Computed values

Compound & System & Theory & Remark & Electron Schottky barrier height shift, doped minus undoped [eV] \\
\hline
C_Si at the A-type CoSi$_2$/Si(111) interface & 1.95×10¹⁴ per cm² & DFT-r2SCAN & another sort of site lies lower; a lone dopant may differ; an idealized interface; this method failed its lab check & -0.01 \\
substitutional As on the Ge site at the NiGe(212)/Ge(001) interface & 1.55×10¹⁴ per cm² & DFT-HSE06 & a coarse k-mesh; an idealized interface; the same calculation in r2SCAN failed its lab check & -0.13 \\
substitutional B on the Ge site at the Y$_3$Ge$_5$(0001)/Ge(111) interface & 1.2×10¹⁴ per cm² & DFT-r2SCAN & the Fermi level reaches a band edge; an idealized interface; this method failed its lab check & 0.37 \\
C54-TiSi$_2$(311) contact on Si(111) with Al_Si at the interface & 1.3×10¹⁴ per cm² & DFT-r2SCAN & an idealized interface; this method failed its lab check & 0.11 \\